Simulation summary

scheelite-type NaO4I, biaxially strained by +1% in the (001) plane, cell otherwise fixed / DFT-PBEsol / εs: 9 [lab value: unstrained NaO4I (scheelite structure, I41/a): static permittivity = 6.3 (polycrystal, 298 K)]
cubic perovskite BaZrS3 / r2SCAN+rVV10 / E above hull: 36 meV per atom / cohesive energy of the solid: 5.61 eV per atom / D_calc: 4.28 g cm⁻³
CaFe2Sb2(PO4)6 (space group R-3) / DFT-HSE06 / largest unsigned sphere-projected magnetic moment among iron sites: 4.08 μB
MgSc2Br6 (space group C2/m) / r2SCAN+rVV10 shifted to the HSE06 gap / calculated absorption onset relative to the band gap: 0.12 eV / E_onset (direct absorption, α = 10/μm): 0.99 eV / absorption coefficient at 589 nm from direct transitions: 5.7 per μm / maximum theoretical PV efficiency for a 0.5-micrometer-thick absorber (direct absorption only): 25.1 %